Computed values

r2SCAN+rVV10 run on Bi4Sb3Te (space group P-3m1), wavelength: 633, thickness: 10 finished: b* value = -3, metric chroma (C*) = 3, solar absorption efficiency of a flat surface = 30 %, T_vis (daylight, 10 nm thick film) = 8 %, bandwidth of hyperbolic dispersion = 0.00 eV, reflectivity difference ΔR between polarisations at λ = 633 nm = 5 points
r2SCAN+rVV10 run on Au6Ge5S9 (space group P222_1), wavelength: 555, thickness: 200 finished: b* value = 11, metric chroma (C*) = 15, solar absorption efficiency of a flat surface = 63 %, T_vis (daylight, 200 nm thick film) = 0.00 %, bandwidth of hyperbolic dispersion = 0.00 eV, reflectivity difference ΔR between polarisations at λ = 555 nm = 7 points